{"formula": "BiO8P2Y", "sg": "I-4m2, no. 119", "xc": "r2SCAN with HSE06 band edges", "p type limit above valence band [eV]": 0.76, "n type limit below conduction band [eV]": 2.50}
{"formula": "rhombohedral copper scandium oxide", "xc": "r2SCAN with HSE06 band edges", "p type limit above valence band [eV]": -0.43, "n type limit below conduction band [eV]": 1.76}
{"formula": "Cu2SiSe3", "sg": "Cc", "xc": "r2SCAN with HSE06 band edges", "p type limit above valence band [eV]": -0.54, "n type limit below conduction band [eV]": 0.71}
{"formula": "palladium(II) sulfate", "sg": "C2/c, no. 15", "xc": "r2SCAN with HSE06 band edges", "remark": "only lower bounds", "p type limit above valence band [eV]": -0.35, "n type limit below conduction band [eV]": 0.33}